According to DFT-r2SCAN, the Be/ZnTe(001) interface has an interfacial energy of 1.54 J m⁻².
At the DFT-r2SCAN level, GaNb4S4Se4 [F-43m] shows a crystal binding energy relative to isolated atoms of 4.99 eV/atom.
At the r2SCAN+rVV10 with HSE06 band edges level, indium-site tin (Sn_In) in InNa3Se6Tm2 [C2/m] shows a zero-phonon line for hole capture in charge state 0 of 1.13 eV, a relaxation energy E_rel (hole capture, initial charge 0) of 0.39 eV, an average phonon energy ⟨ħω⟩ for hole trapping at a defect of charge 0 of 20 meV, a lower limit of the Huang-Rhys parameter for hole capture at q = 0 of 19.9, a classical energy barrier for hole capture by multiphonon emission at charge 0 of 0.36 eV and a photoluminescence peak energy for radiative recombination of a valence-band hole with the defect in charge state 0 of 0.75 eV.
At the HSE06+SOC level, conduction-band electrons in Ba2BrInO3 [P4/nmm] shows a Seebeck coefficient at 900 K and a carrier concentration of 1e+18 cm⁻³ of -519 μV K⁻¹, a Seebeck coefficient at 900 K and a carrier concentration of 1e+19 cm⁻³ of -324 μV K⁻¹ and a Seebeck coefficient at 900 K and a carrier concentration of 1e+20 cm⁻³ of -151 μV K⁻¹.
According to HSE06+SOC, conduction-band electrons in CsNiCl3-type caesium cadmium bromide has a Seebeck coefficient at 600 K and a carrier concentration of 1e+18 cm⁻³ of -444 μV K⁻¹, a Seebeck coefficient at 600 K and a carrier concentration of 1e+19 cm⁻³ of -250 μV K⁻¹ and a Seebeck coefficient at 600 K and a carrier concentration of 1e+20 cm⁻³ of -91 μV K⁻¹.
At the r2SCAN+rVV10 level, CsBa2US5 [Immm] shows a U-projected spin moment magnitude from a calculation with spin-orbit coupling of 1.07 Bohr magnetons.
At the TM level, C4Ir5RuTa2 [I4/mmm] shows an electronic density of states near the Fermi level (within about 0.4 eV) of 0.407 states/eV per atom.
At the HISS level, Sc2SeTe [R-3m] shows a lowest zone-center optical phonon frequency (negative if imaginary) of 118.2 cm⁻¹.